Computed values

KPuSn<sub>2</sub>Cl<sub>8</sub> (space group P-1, #2) | r2SCAN+U | hull distance 41 meV/atom | mass per unit volume 3.47 g cm⁻³